DFT results

Sr2GeI2 (C2/m), temperature: 600, bands: hse06 / Boltzmann transport with scattering in proportion to the density of states (r2SCAN's bands fitted to HSE06's, with spin-orbit coupling) / Seebeck coefficient without doping at 600 K, with scattering in proportion to the density of states: -406 μV/K